DFT results

TiTaCo6 (space group P-6m2, #187) | r²SCAN | lowest optical phonon at the zone centre (negative if imaginary) 126.0 cm⁻¹